{"compound": "Pb4BiSbBr2", "space_group": "Imma", "method": "r²SCAN", "conventional cell volume [Å³]": 1094, "number of atoms in the cell": 32}
{"compound": "NiPt3Pd8Tl4 intermetallic", "space_group": "I4/mmm, tetragonal", "method": "r²SCAN", "conventional cell volume (Z = 2) [Å³]": 528.1}
{"compound": "HgMgBi intermetallic", "space_group": "P4/nmm, tetragonal", "method": "SevenNet-0 (machine-learned potential)", "conventional cell volume (Z = 2) [Å³]": 159.5}
{"compound": "Ga5P2As2Sb", "space_group": "I-4m2, tetragonal", "method": "PBEsol", "conventional cell volume [Å³]": 453.5, "number of atoms in the cell": 20, "volume per atom [Å³]": 22.67}
{"compound": "Fe2VSi", "space_group": "Fm-3m", "method": "r²SCAN", "conventional cell volume [Å³]": 178.2, "number of atoms in the cell": 16}
{"compound": "N", "space_group": "P42/mnm", "method": "HSE06+D3", "remark": "doubtful: two programs disagree under rVV10", "conventional cell volume (4 atoms) [Å³]": 84.07, "volume per atom [Å³]": 21.02}
{"compound": "SnSi", "space_group": "R-3m", "method": "PBE", "conventional cell volume (hexagonal axes) [Å³]": 333.5, "number of atoms in the cell": 12}
{"compound": "LiCu3ZnSi2S7", "space_group": "Cc", "method": "HSE06", "conventional cell volume (Z = 4) [Å³]": 1030, "volume per atom [Å³]": 18.39}
{"compound": "TiSi2O6", "space_group": "P-31m, trigonal", "method": "SevenNet-0 (machine-learned potential)", "conventional cell volume (9 atoms) [Å³]": 79.77}
{"compound": "LaYGaZn intermetallic", "space_group": "F-43m, cubic", "method": "PBEsol", "conventional cell volume (16 atoms) [Å³]": 380.5}
{"compound": "Cd3SeTe2", "space_group": "Cm", "method": "PBEsol", "conventional cell volume [Å³]": 770.6, "number of formula units Z": 4}
{"compound": "W3Ir intermetallic", "space_group": "Pm-3n, cubic", "method": "TPSS", "conventional cell volume (Z = 2) [Å³]": 123.2, "volume per atom [Å³]": 15.40}
{"compound": "Ge3SSeTe", "space_group": "Imm2, orthorhombic", "method": "PBE", "conventional cell volume (12 atoms) [Å³]": 290.1, "volume per atom [Å³]": 24.17}
{"compound": "lithium silver germanide Li3AgGe", "space_group": "Cmcm, orthorhombic", "method": "r²SCAN+rVV10", "conventional cell volume [Å³]": 303.8, "number of atoms in the cell": 20, "volume per atom [Å³]": 15.19}
{"compound": "spinel MgCo2O4", "method": "MACE-MPA-0 (machine-learned potential)", "conventional cell volume [Å³]": 559.9, "number of formula units Z": 8}
{"compound": "ZrSe2S", "space_group": "P21/m, monoclinic", "method": "HSE06+D3", "conventional cell volume [Å³]": 171.1, "number of atoms in the cell": 8, "volume per atom [Å³]": 21.39}
{"compound": "Hg4Cu4As3P", "space_group": "I4mm", "method": "HSE06", "conventional cell volume [Å³]": 437.4, "number of formula units Z": 2}
{"compound": "ZnSiO3", "space_group": "R-3c, rhombohedral", "method": "LDA", "conventional cell volume (hexagonal axes) [Å³]": 302.0, "number of atoms in the cell": 30}
{"compound": "GeSe2", "space_group": "C2/c, monoclinic", "method": "r²SCAN+rVV10", "conventional cell volume (Z = 4) [Å³]": 348.1, "volume per atom [Å³]": 29.01}
{"compound": "CdZnIn4O8", "space_group": "F-43m", "method": "r²SCAN", "conventional cell volume [Å³]": 746.1, "number of formula units Z": 4}
{"compound": "InSb4S7", "space_group": "P-3m1", "method": "optPBE-vdW", "conventional cell volume [Å³]": 302.3, "number of atoms in the cell": 12, "volume per atom [Å³]": 25.19}
{"compound": "InGa4As3Bi2", "space_group": "R3m, rhombohedral", "method": "PBEsol", "conventional cell volume (hexagonal axes) [Å³]": 818.9, "number of atoms in the cell": 30}
{"compound": "Li2GeO3", "space_group": "C2/c, monoclinic", "method": "r²SCAN", "conventional cell volume (Z = 8) [Å³]": 401.8}
{"compound": "Cr3Rh4Ga intermetallic", "space_group": "I4/mmm, tetragonal", "method": "r²SCAN", "conventional cell volume (16 atoms) [Å³]": 217.9, "volume per atom [Å³]": 13.62}
{"compound": "HfSeTe", "space_group": "I212121, orthorhombic", "method": "PBEsol", "conventional cell volume [Å³]": 410.2, "number of formula units Z": 4}
{"compound": "CsMn2PO", "space_group": "Cmcm, orthorhombic", "method": "r²SCAN+rVV10", "conventional cell volume (20 atoms) [Å³]": 437.2, "volume per atom [Å³]": 21.86}
{"compound": "lithium copper boride Li4CuB4", "space_group": "P-3m1, trigonal", "method": "r²SCAN+rVV10", "conventional cell volume [Å³]": 99.90, "number of atoms in the cell": 9}
{"compound": "delafossite AgAlO2", "space_group": "R-3m", "method": "PBEsol", "conventional cell volume (hexagonal axes, Z = 3) [Å³]": 131.4}
{"compound": "Ti5VCN5", "space_group": "P3m1, trigonal", "method": "r²SCAN+D3(BJ)-ATM", "conventional cell volume [Å³]": 112.4, "number of atoms in the cell": 12}
{"compound": "IrIn6 intermetallic", "space_group": "P4/mmm, tetragonal", "method": "HISS", "conventional cell volume (7 atoms) [Å³]": 165.6, "volume per atom [Å³]": 23.66}
{"compound": "cadmium aluminum selenide CdAl2Se4", "space_group": "C2, monoclinic", "method": "PET-OMAD-S (machine-learned potential)", "conventional cell volume (Z = 2) [Å³]": 354.1, "volume per atom [Å³]": 25.30}
{"compound": "Fe8BeBAs4", "space_group": "I422", "method": "r²SCAN", "conventional cell volume [Å³]": 348.6, "number of formula units Z": 2}